When PbU₂O₇ in R-3m is calculated with DFT (r2SCAN), the unit cell volume (hexagonal axes, Z = 3) is 406.8 Å³. We ran DFT-PBEsol on Ag₃SCl₂ in Immm and found that its unit cell volume is 230.1 Å³, its number of atoms in the cell is 12 and its volume per atom is 19.17 Å³. When LiReO₄ in P-1 is calculated with DFT (r2SCAN), the unit cell volume is 324.5 Å³ and the number of formula units Z is 4. When Pd₂Au₃In₂Ge₃ in P2/m is calculated with DFT-PBEsol, the unit cell volume (Z = 1) is 185.4 Å³. We ran MEAM (force field) on MnCo₂Ni₉ in P4/mmm and found that its unit cell volume (12 atoms) is 133.0 Å³. When KAuSe in Cmcm is calculated with OFR2, the unit cell volume is 344.5 Å³ and the number of atoms in the cell is 12. When CuAsTeSe in P21/m is calculated with r2SCAN+rVV10, the unit cell volume is 199.1 Å³, the number of atoms in the cell is 8 and the volume per atom is 24.89 Å³. We ran HSE06+D3 on AgBiP2S6 in P-1 and found that its unit cell volume is 414.4 Å³ and its number of formula units Z is 2.